Computed values

tetragonal Ce$_2$Ti$_2$O$_5$S$_2$ (I4/mmm) by PBEsol+U (remark: has imaginary modes; without LO-TO splitting) -> highest zone-center phonon 859 cm⁻¹
trigonal Sc$_6$O$_6$SeS$_2$ (P$\bar{3}$1m) by r2SCAN-L -> electron effective mass 0.83 electron masses
monoclinic FeGeF$_4$ (C2/c) by r2SCAN+U+rVV10 -> energy above hull 131 meV/atom, density 4.08 g/cm³
Sc4Ga5Si2 (P2/m) by DFT (r2SCAN) -> electrons per atom (filled shells, Sc 3d) 1.9, band centre from the Fermi level (filled shells, Sc 3d) -1.77 eV, electrons per atom (filled shells, Ga 4s) 1.1, band centre from the Fermi level (filled shells, Ga 4s) -6.53 eV, electrons per atom (filled shells, Ga 4p) 2.3, band centre from the Fermi level (filled shells, Ga 4p) -3.06 eV
monoclinic Ba$_2$Zn$_3$Al (Cm) by DFT (r2SCAN) -> field gradient Vzz (Al) 0.69 ×10²¹ V/m², field gradient's asymmetry (Al) 0.31, quadrupole coupling size (Al) 2.43 MHz, highest NQR line (Al) 0.717 MHz
β-Si$_3$N$_4$, Mg-C pair (MgSi–CSi) by hybrid DFT (HSE06) (remark: some electrons of C_Si–Mg_Si(-4) may be the host's own; C_Si–Mg_Si(-4) may not be converged) -> net spin moment (charge -4) 0 μB
tetragonal CdZnGe$_2$As$_4$ (I$\bar{4}$), temperature: 600 K by DFT (r2SCAN) -> frequency below which heat is carried (50%) 33 cm-1, frequency below which heat is carried (90%) 103 cm-1
laitakarite (Bi4Se3) (R-3m), holes by r2SCAN+SOC (remark: The undoped crystal's own electrons and holes change the coefficient by 10 μV/K or more up to 10²⁰ per cm³ at 300 K, up to 10²⁰ at 600 K and up to 10²¹ at 900 K, and the second set's often at heavier doping and lower temperature too. Those values, of which some even have their sign reversed, hang on the overlap, and on giving electrons and holes the same relaxation time. r2SCAN can close a real gap. HSE06 gives these bands no gap) -> Seebeck coefficient at 600 K (doping 1e+18 per cm³) -75 μV/K, Seebeck coefficient at 600 K (doping 1e+19 per cm³) -74 μV/K, Seebeck coefficient at 600 K (doping 1e+20 per cm³) -53 μV/K, Seebeck coefficient at 600 K (doping 1e+21 per cm³) 33 μV/K
tetragonal CaFe$_2$Si$_2$ (I4/mmm), uniaxially strained by +2% along [100], zero transverse strain by hybrid DFT (HSE06) -> density of states within about 0.2 eV of the Fermi level 0.398 states/eV per atom, spin polarisation near the Fermi level -21.79 %, largest spin moment on one atom 3.068 μB
rock-salt NiO(100) on an orthorhombic RuP$_2$(101) substrate by r2SCAN+rVV10 -> work of separation 1.37 J/m², shortest distance across 2.39 Å, interface dipole -0.77 eV
rhombohedral K$_5$AgSb$_2$ (R$\bar{3}$m) by r2SCAN+rVV10 -> hole mass (in the ab plane) 3.4 m_e, hole mass (along c) 1.9 m_e
orthorhombic Cs$_2$PdBr$_2$Cl$_2$ (Cmmm) by r2SCAN+rVV10 shifted to the HSE06 gap -> onset of direct absorption at 1 per μm 3.89 eV, calculated onset above band gap 0.98 eV, onset of direct absorption at 10 per μm 4.27 eV, direct absorption at 589 nm 0.00 per μm, efficiency of an ideal solar cell 0.5 μm thick by direct absorption 0.6 %
trigonal TiNi$_2$Si$_6$ (P$\bar{3}$m1) by HSE12s -> density of states within about 0.2 eV of the Fermi level 0.292 states/eV per atom
CsCuMnSe3 (P21/m) by hybrid DFT (HSE06) -> calculated band gap 0.00 eV
orthorhombic TmCuB$_5$O$_{10}$ (Ibam) by DFT (r2SCAN) (remark: without LO-TO splitting) -> highest zone-center phonon 1468 cm⁻¹
cubic Mo$_6$AlPt (Pm$\bar{3}$), (1+1) SL by v2-sregTM -> density of states within about 0.4 eV of the Fermi level 0.733 states/eV per atom